Calculated properties

HfO2 (hafnia) (Pca21), conduction electrons by PBEsol on HSE06 bands + spin-orbit coupling -> a-axis conductivity mass at 300 K 2.8 m0, conductivity effective mass along b at 300 K 2.8 m0, c-axis conductivity mass at 300 K 1.4 m0
ordered Hf0.25Zr0.75O2 (I-42m), conduction electrons by PBEsol on HSE06 bands -> a-axis conductivity mass at 300 K 0.69 m0, c-axis conductivity mass at 300 K 2.2 m0